First-principles data

F8LiPu2 (space group C2/m) by DFT-r2SCAN → cell volume 291.3 Å³, number of formula units Z 2
SeSnTe (space group P63mc) by r2SCAN+rVV10 → conventional cell volume (6 atoms) 176.5 Å³
CuIr (space group R-3m) by MS2 → unit cell volume (hexagonal axes, 6 atoms) 76.90 Å³
Sc9Si12Ti11 (space group P-62m) by DFT-r2SCAN → volume of the conventional unit cell 546.9 Å³, number of atoms in the cell 32
half-Heusler AuScSn by OFR2 → cell volume (Z = 4) 265.2 Å³
AgZn5 (space group P-62m) by DFT-HSE06 → conventional cell volume 90.99 Å³, number of formula units Z 1, volume per atom 15.17 Å³
AlInSb2 (space group P3m1) by SevenNet-l3i5 (machine-learned potential) → volume of the unit cell 132.5 Å³, number of formula units Z 1, volume per atom 33.12 Å³
CdLiRbS2 (space group I-4m2) by DFT-r2SCAN → unit cell volume (10 atoms) 244.1 Å³, volume per atom 24.41 Å³